MgCu2SiOTe3 (Cm); r²SCAN; unit cell volume 360.1 Å³; number of formula units Z 2; volume per atom 22.51 Å³
Zn6S5Te (Cm); Stillinger-Weber (force field); unit cell volume (Z = 2) 514.2 Å³
Cs2PbZn2Se4 (C2/m); MACE-MPA-0+D3(BJ) (machine-learned potential); cell volume (18 atoms) 546.7 Å³; volume per atom 30.37 Å³
Pd5Al3 (Cmmm); PET-OMAD-S (machine-learned potential); conventional cell volume 226.2 Å³; number of formula units Z 2
calcium metagermanate (CaGeO3) (R-3c); GGA-PBEsol; unit cell volume (hexagonal axes, 30 atoms) 425.8 Å³
Cu2InGaSe4 (I-4); MACE-MPA-0 (machine-learned potential); unit cell volume (16 atoms) 384.7 Å³
SrTlB2O6 (R-3); GGA-PBEsol; volume of the conventional unit cell (hexagonal axes) 388.3 Å³; number of atoms in the cell 30
W3MoC4 (P-6m2); r²SCAN; cell volume 83.16 Å³; number of atoms in the cell 8
Sm2Ni2Zn (Immm); GGA-PBE; unit cell volume 194.2 Å³; number of atoms in the cell 10
Y2Cr3Sn5 (Pmma); r²SCAN; unit cell volume (Z = 8) 1801 Å³
Na7BaUP (P4/nmm); r²SCAN; unit-cell volume 741.8 Å³; number of atoms in the cell 20
scandium tantalate (ScTaO4) (P21/c); PET-MAD-S 1.6+D3(BJ) (machine-learned potential); unit cell volume (12 atoms) 141.4 Å³
Ba3Te2S (Immm); r²SCAN+rVV10; conventional cell volume (Z = 2) 474.5 Å³; volume per atom 39.54 Å³
DyZnAl (P-62m); GGA-PBEsol; unit cell volume (Z = 3) 177.3 Å³; volume per atom 19.70 Å³
ScCoSb (F-43m); r²SCAN; volume of the unit cell (Z = 4) 226.9 Å³
Ba2ZnAl (Imm2); GGA-PBEsol; volume of the unit cell (Z = 2) 245.5 Å³